r2SCAN+U gives CuPdO2 [I4122] a cell volume V (Z = 4) of 185.9 Å³.